Simulation summary

With r²SCAN+D3(BJ), we obtain for CuSnS3 in R-3 (-0.75% uniaxial strain along [0001]) a lowest optical phonon at the zone centre (negative if imaginary) of 66.24 cm⁻¹.
Calculations on MgPbSe2 in P-3m1 with r2SCAN meta-GGA yield a lowest optical phonon at the zone centre (negative if imaginary) of 53.42 cm⁻¹.
Calculations on NaCu4P3 in R-3m with DFT (PBEsol) yield a lowest optical phonon at the zone centre (negative if imaginary) of 68.37 cm⁻¹.
With r²SCAN+rVV10, we obtain for CoBr3 in C2/m (cell parameters taken from IrBr3) a lowest optical phonon at the zone centre (negative if imaginary) of 77.80 cm⁻¹.
With DFT (PBEsol), we obtain for Rb2Li2TeSe in Imma (+2% [001] uniaxial strain) a lowest optical phonon at the zone centre (negative if imaginary) of 55.48 cm⁻¹, a mean electronic relative permittivity of 4.404 and a long-wavelength refractive index (mean over directions) of 2.099.
With DFT (PBEsol), we obtain for Cr3Al in Pm-3n a lowest optical phonon at the zone centre (negative if imaginary) of 173.8 cm⁻¹.
Calculations on AgSbF6 in R-3 (at 3 GPa) with HSE06 hybrid DFT yield a lowest optical phonon at the zone centre (negative if imaginary) of 82.41 cm⁻¹.
Calculations on Cd4Hg3S6Se in R3m (at 1 GPa) with Stillinger-Weber (force field) yield a lowest optical phonon at the zone centre (negative if imaginary) of 28.66 cm⁻¹.
Calculations on PdAu2Zn2 in R-3m (-1.5% biaxial strain in the (0001) plane) with DFT (PBEsol) yield a lowest optical phonon at the zone centre (negative if imaginary) of 101.9 cm⁻¹.
Calculations on 1T-PtSe2 in P-3m1 with r²SCAN+D3(BJ) yield a lowest optical phonon at the zone centre (negative if imaginary) of 176.8 cm⁻¹.
Calculations on InSnBi in F-43m with DFT (PBEsol) yield a lowest optical phonon at the zone centre (negative if imaginary) of 51.00 cm⁻¹.
Calculations on ScMnPt2 in I4/mmm (on the lattice of TiMnPt2) with SevenNet-l3i5 (machine-learned potential) yield a lowest optical phonon at the zone centre (negative if imaginary) of 92.98 cm⁻¹.
With r²SCAN+D3(BJ), we obtain for Hf2TiS6 in P-3m1 (+1% (0001) biaxial strain) a lowest optical phonon at the zone centre (negative if imaginary) of 20.29 cm⁻¹.
With DFT (PBEsol), we obtain for Pt5GaP in P4/mmm (-4.5% [110] uniaxial strain) a lowest optical phonon at the zone centre (negative if imaginary) of 61.00 cm⁻¹.
Calculations on HfIn3N4 in Pm-3m (+1.6% biaxial strain in the (110) plane) with MACE-MPA-0 (machine-learned potential) yield a lowest optical phonon at the zone centre (negative if imaginary) of -69.85 cm⁻¹.
Calculations on MgLa2VO6 in R-3 with PET-OMat-S (machine-learned potential) yield a lowest optical phonon at the zone centre (negative if imaginary) of 44.08 cm⁻¹.
Calculations on BaNiSnGe2 in I4mm with SevenNet-0 (machine-learned potential) yield a lowest optical phonon at the zone centre (negative if imaginary) of 64.95 cm⁻¹.
Calculations on CaAl3 in Fm-3m with DFT (PBEsol) yield a lowest optical phonon at the zone centre (negative if imaginary) of 184.2 cm⁻¹.
With HSE06 hybrid DFT, we obtain for RuPt3Al4 in P4/mmm a lowest optical phonon at the zone centre (negative if imaginary) of -33.80 cm⁻¹.
With DFT (PBEsol), we obtain for ScRhNiCd in F-43m a lowest optical phonon at the zone centre (negative if imaginary) of 144.9 cm⁻¹.
With r²SCAN+D3(BJ), we obtain for Hf4TiS6Se4 in P3m1 (-0.5% [1-100] uniaxial strain) a lowest optical phonon at the zone centre (negative if imaginary) of 12.96 cm⁻¹.
Calculations on Hg3CdSe2Te2 in R3m with PET-MAD-S 1.6 (machine-learned potential) yield a lowest optical phonon at the zone centre (negative if imaginary) of 16.13 cm⁻¹.
With DFT (PBEsol), we obtain for Cd3ZnS2Te2 in P3m1 a lowest optical phonon at the zone centre (negative if imaginary) of 23.45 cm⁻¹.
With DFT (PBEsol), we obtain for D019 WCo3 (-1% (0001) biaxial strain) a lowest optical phonon at the zone centre (negative if imaginary) of 115.8 cm⁻¹.
With CHGNet 0.3.0 (machine-learned potential), we obtain for SnSi7 in I-42m a lowest optical phonon at the zone centre (negative if imaginary) of 58.20 cm⁻¹.
Calculations on BFCl2 in Cmcm (at 6 GPa) with PET-OMat-S+D3(BJ) (machine-learned potential) yield a lowest optical phonon at the zone centre (negative if imaginary) of 73.91 cm⁻¹.
Calculations on Sr2IrCd in Cm (+1.5% (001) biaxial strain) with MACE-MPA-0 (machine-learned potential) yield a lowest optical phonon at the zone centre (negative if imaginary) of 67.73 cm⁻¹.
With HSE06 hybrid DFT, we obtain for WCr2 in Fd-3m a lowest optical phonon at the zone centre (negative if imaginary) of 101.9 cm⁻¹.
Calculations on Ti8Fe2ZnCd in I4/mmm (+0.75% [001] uniaxial strain) with DFT (PBEsol) yield a lowest optical phonon at the zone centre (negative if imaginary) of 104.2 cm⁻¹.
Calculations on YZnPO in R-3m (shear strain of +2.25% between the [1-100] and [11-20] directions) with PET-MAD-S 1.6+D3(BJ) (machine-learned potential) yield a lowest optical phonon at the zone centre (negative if imaginary) of 89.25 cm⁻¹.
Calculations on Cd2Hg2SSe3 in P3m1 with MACE-MPA-0 (machine-learned potential) yield a lowest optical phonon at the zone centre (negative if imaginary) of 19.64 cm⁻¹.
With DFT (PBEsol), we obtain for Al4NP2As in Amm2 a lowest optical phonon at the zone centre (negative if imaginary) of 70.40 cm⁻¹.